{"compound": "MgTi2O4", "space_group": "Fd-3m", "system": "-1.2% uniaxial strain along [111]", "method": "BEEF-vdW", "calculated band gap [eV]": 0.0}
{"compound": "monoclinic barium iridium bromide (Ba5IrBr5)", "space_group": "C2/m", "method": "r²SCAN+rVV10", "formation energy [eV/atom]": -1.8}
{"compound": "T′-phase lanthanum cuprate (001)", "system": "outermost layer a half layer of CuO2, subsurface La, from the bulk band edges", "method": "r²SCAN", "surface ionization energy [eV]": 6.0}
{"compound": "Mg5Ru", "space_group": "C2/m", "method": "r²SCAN", "calculated band gap [eV]": 0.0}